r2SCAN+DMFT at 600 K with a fixed double counting, paramagnetic gives Mn2CoAl (space group F-43m) a paramagnet's gap by DMFT of 0.0 eV, a largest instantaneous local moment along one axis by DMFT of 2.91 μB and a lasting local moment by DMFT of 2.46 μB. r2SCAN+DMFT at 600 K with a fixed double counting, paramagnetic gives Y2VMnC3 (space group C2/m) (double counting: fixed, bands: r2scan, kelvin: 600) a paramagnet's gap by DMFT of 0.0 eV, a paramagnet's largest lasting local moment along one axis by DMFT of 0.69 μB and a largest instantaneous local moment along one axis by DMFT of 2.06 μB. r2SCAN+DMFT at 600 K with a fixed double counting, paramagnetic gives HfTiSb (space group Pnma) a paramagnet's gap by DMFT of 0.0 eV, a mass enhancement by DMFT of 1.20, an electronic heat capacity coefficient γ by DMFT, per formula unit of 7.0 mJ/(mol K²), a largest instantaneous local moment along one axis by DMFT of 1.64 μB and a paramagnet's largest lasting local moment along one axis by DMFT of 0.30 μB. PBEsol+DMFT at 600 K with a fixed double counting, paramagnetic predicts that TiNb4Te2S6 (space group Cmce) has a paramagnet's gap by DMFT of 0.0 eV, a mass enhancement by DMFT of 2.30, an electronic heat capacity coefficient γ by DMFT, per formula unit of 28.4 mJ/(mol K²), a largest instantaneous local moment along one axis by DMFT of 1.70 μB and a paramagnet's largest lasting local moment along one axis by DMFT of 0.80 μB. PBEsol+DMFT at 600 K with a fixed double counting, paramagnetic predicts that Ni2Pd3 (space group R-3m) (double counting: fixed, bands: pbesol, kelvin: 600) has a paramagnet's gap by DMFT of 0.0 eV, a paramagnet's largest lasting local moment along one axis by DMFT of 0.73 μB and a largest instantaneous local moment along one axis by DMFT of 1.07 μB. PBEsol+DMFT at 600 K with a fixed double counting, paramagnetic gives CaCoC (space group P42/mmc) (double counting: fixed, bands: pbesol, kelvin: 600) a paramagnet's gap by DMFT of 0.0 eV, a paramagnet's largest lasting local moment along one axis by DMFT of 1.10 μB and a largest instantaneous local moment along one axis by DMFT of 1.59 μB. PBEsol+DMFT at 600 K with a fixed double counting, paramagnetic predicts that Zr4Ru (space group I4/m) has a paramagnet's gap by DMFT of 0.0 eV, a mass enhancement by DMFT of 1.02, an electronic heat capacity coefficient γ by DMFT, per formula unit of 15.1 mJ/(mol K²), a largest instantaneous local moment along one axis by DMFT of 1.48 μB and a paramagnet's largest lasting local moment along one axis by DMFT of 0.07 μB. r2SCAN+DMFT at 600 K with a fixed double counting, paramagnetic gives Sr2CoN (space group I4/mcm) (double counting: fixed, bands: r2scan, kelvin: 600) a paramagnet's gap by DMFT of 0.0 eV, a mass enhancement by DMFT of 1.25, an electronic heat capacity coefficient γ by DMFT, per formula unit of 7.2 mJ/(mol K²), a paramagnet's largest lasting local moment along one axis by DMFT of 0.23 μB and a largest instantaneous local moment along one axis by DMFT of 1.42 μB. r2SCAN+DMFT at 600 K with a fixed double counting, paramagnetic gives Mg2Pd6Ag (space group P4_2/mnm) a paramagnet's gap by DMFT of 0.0 eV, a mass enhancement by DMFT of 1.01, an electronic heat capacity coefficient γ by DMFT, per formula unit of 3.3 mJ/(mol K²), a largest instantaneous local moment along one axis by DMFT of 0.45 μB and a paramagnet's largest lasting local moment along one axis by DMFT of 0.00 μB. PBEsol+DMFT at 600 K with U = 14 eV, paramagnetic gives infinite-layer CaCuO2 (u: 14.0, double counting: following, bands: pbesol, kelvin: 600) a paramagnet's gap by DMFT of 1.7 eV, a paramagnet's largest lasting local moment along one axis by DMFT of 0.86 μB and a largest instantaneous local moment along one axis by DMFT of 0.953 μB. Experiment gives CaCuO2 (P4/mmm) a band gap of 1.5 eV. r2SCAN+DMFT at 600 K with a fixed double counting, paramagnetic gives Ti2PdC (space group P6_3/mmc) a paramagnet's gap by DMFT of 0.0 eV, a mass enhancement by DMFT of 1.10, an electronic heat capacity coefficient γ by DMFT, per formula unit of 8.4 mJ/(mol K²), an instantaneous local moment by DMFT of 1.533 μB and a lasting local moment by DMFT of 0.09 μB. PBEsol+DMFT at 600 K with a fixed double counting, paramagnetic gives Nb4MnC4 (space group I4/m) (double counting: fixed, bands: pbesol, kelvin: 600) a paramagnet's gap by DMFT of 0.0 eV, a paramagnet's largest lasting local moment along one axis by DMFT of 2.77 μB and a largest instantaneous local moment along one axis by DMFT of 3.12 μB.